Calculated properties

When Li6UZr2N6 [P-31m] is calculated with DFT (r2SCAN), the M_tot per f.u. is 0.00 μB.

We ran r2SCAN+rVV10 on Zn2OSe [Pna21] and found that its M_tot per f.u. is 0.00 μB.

When Sn5Zn12Si7N24 [C2] is calculated with DFT (r2SCAN), the M_tot per f.u. is 0.00 μB.

When PbHgBa2 [Fm-3m] is calculated with DFT (r2SCAN), the M_tot per f.u. is 0.00 μB.

When V3SrO9 [C2221] is calculated with DFT (r2SCAN), the M_tot per f.u. is 1.00 μB.

We ran DFT (r2SCAN) on Ni6Cu3K2O18 [Cmcm] (remark: the magnetic order is undecided) and found that its M_tot per f.u. is 0.00 μB.

When CaK3HP2O8 [C2/m] is calculated with DFT (r2SCAN), the M_tot per f.u. is 0.00 μB.

We ran DFT-PBEsol on K2Lu3Zn6Ge4 [P-3m1] and found that its M_tot per f.u. is 0.00 μB.